* Sc4Ni2PtCu (R-3m): r2SCAN meta-GGA avg. Bader charge (Sc) 1.54 e, avg. Bader charge (Ni) -1.33 e, avg. Bader charge (Pt) -2.18 e, avg. Bader charge (Cu) -1.34 e
* Mg2Pt3Au3 (Pmmm): r2SCAN meta-GGA avg. Bader charge (Mg) 1.66 e, avg. Bader charge (Pt) -0.65 e, avg. Bader charge (Au) -0.45 e
* AlOCl (Pca21): r²SCAN+rVV10 avg. Bader charge (Al) 2.54 e, avg. Bader charge (O) -1.73 e, avg. Bader charge (Cl) -0.81 e
* LiC2O2 (C2/m): r2SCAN meta-GGA avg. Bader charge (Li) 0.91 e, avg. Bader charge (C) 0.88 e, avg. Bader charge (O) -1.33 e
* BaMn3Fe3O11 (Cmcm): r²SCAN+U avg. Bader charge (Ba) 1.61 e, avg. Bader charge (Mn) 1.95 e, avg. Bader charge (Fe) 1.90 e, avg. Bader charge (O) -1.20 e
* V3P (I-4): r2SCAN meta-GGA avg. Bader charge (V) 0.61 e, avg. Bader charge (P) -1.83 e
* La2Pt3Ge (Pmm2): r2SCAN meta-GGA avg. Bader charge (La) 1.68 e, avg. Bader charge (Pt) -1.08 e, avg. Bader charge (Ge) -0.11 e
* Ti2IrGa (F-43m): r2SCAN meta-GGA avg. Bader charge (Ti) 1.14 e, avg. Bader charge (Ir) -2.16 e, avg. Bader charge (Ga) -0.12 e
* LuPt2Cu3 (R3m): r2SCAN meta-GGA avg. Bader charge (Lu) 1.77 e, avg. Bader charge (Pt) -0.92 e, avg. Bader charge (Cu) 0.02 e
* Mn2Ni (I41/amd): r2SCAN meta-GGA avg. Bader charge (Mn) 0.32 e, avg. Bader charge (Ni) -0.64 e
* Co5NiPt2 (Pbam): r2SCAN meta-GGA avg. Bader charge (Co) 0.33 e, avg. Bader charge (Ni) 0.12 e, avg. Bader charge (Pt) -0.90 e
* Ca2LaCu2Al7 (R-3m): r2SCAN meta-GGA avg. Bader charge (Ca) 1.26 e, avg. Bader charge (La) 1.39 e, avg. Bader charge (Cu) -1.57 e, avg. Bader charge (Al) -0.11 e
* P2Se7 (P21/c): r²SCAN+rVV10 avg. Bader charge (P) 0.48 e, avg. Bader charge (Se) -0.14 e
* RbCdMnCl5 (C2/c): r²SCAN+U+rVV10 avg. Bader charge (Rb) 0.88 e, avg. Bader charge (Cd) 1.24 e, avg. Bader charge (Mn) 1.42 e, avg. Bader charge (Cl) -0.71 e
* Ca2FeO3Cl (P4/nmm): r²SCAN+U avg. Bader charge (Ca) 1.60 e, avg. Bader charge (Fe) 1.82 e, avg. Bader charge (O) -1.40 e, avg. Bader charge (Cl) -0.82 e
* MgPd14Ga (P4/mmm): r2SCAN meta-GGA avg. Bader charge (Mg) 1.62 e, avg. Bader charge (Pd) -0.17 e, avg. Bader charge (Ga) 0.72 e
* Ca2YbSbBr3 (P4/mmm): r²SCAN+rVV10 avg. Bader charge (Ca) 1.49 e, avg. Bader charge (Yb) 1.47 e, avg. Bader charge (Sb) -1.93 e, avg. Bader charge (Br) -0.84 e
* C16H12CoN2O4 (Cc): r²SCAN+rVV10 avg. Bader charge (N) -1.35 e, avg. Bader charge (H) 0.10 e, avg. Bader charge (Co) 1.34 e, avg. Bader charge (C) 0.32 e, avg. Bader charge (O) -1.25 e
* LiBaAlAs2 (C2/m): r2SCAN meta-GGA avg. Bader charge (Li) 0.86 e, avg. Bader charge (Ba) 1.37 e, avg. Bader charge (Al) 1.96 e, avg. Bader charge (As) -2.09 e
* K4CdCl6 (R-3c): r²SCAN+rVV10 avg. Bader charge (K) 0.86 e, avg. Bader charge (Cd) 1.19 e, avg. Bader charge (Cl) -0.77 e
* LiTl2Np3O12 (R-3m): r2SCAN meta-GGA avg. Bader charge (Li) 0.91 e, avg. Bader charge (Tl) 0.88 e, avg. Bader charge (Np) 2.97 e, avg. Bader charge (O) -0.97 e
* Nb3Mo2 (I4/mmm): r2SCAN meta-GGA avg. Bader charge (Nb) 0.41 e, avg. Bader charge (Mo) -0.61 e
* Y4SiSb2 (I-42d): r²SCAN+rVV10 avg. Bader charge (Y) 1.53 e, avg. Bader charge (Si) -2.26 e, avg. Bader charge (Sb) -1.93 e
* PdTl2 (I4/mcm): r2SCAN meta-GGA avg. Bader charge (Pd) -0.35 e, avg. Bader charge (Tl) 0.17 e